Simulation summary

formula	symmetry	theory	remark	result
In$_2$GaAl$_2$P$_5$	R3m, no. 160	DFT (PBEsol)	doubtful	static dielectric constant 12.3
ScZrPt$_2$	Cmcm, no. 63	DFT (r2SCAN)	-	reflectance dip wavelength 420 nm; reflectance at the dip 33 %
Na$_2$MnF$_4$	Pbam, no. 55	r2SCAN+U	-	average spin moment per Mn atom including induced moments 5 Bohr magnetons
Ga$_3$Al$_2$P$_3$As$_2$	Imm2, no. 44	DFT (r2SCAN)	-	lowest ω$_{opt}$(Γ) (< 0 if imaginary) 69.45 cm-1